DFT results

| formula | symmetry | functional | result |
|---|---|---|---|
| Sr3La2Sb4 | Pc | DFT (r2SCAN) | conventional cell volume 638.6 Å³; number of atoms in the cell 18 |
| WMoSi2C4 | P3m1 | WC | unit-cell volume 92.48 Å³; number of formula units Z 1; volume per atom 11.56 Å³ |
| RbCr5Te8 | C2/m | DFT (r2SCAN) | cell volume V (Z = 2) 780.4 Å³ |
| Zn2Sn2GeO8 | C2/m | DFT-PBEsol | unit cell volume (Z = 2) 339.6 Å³ |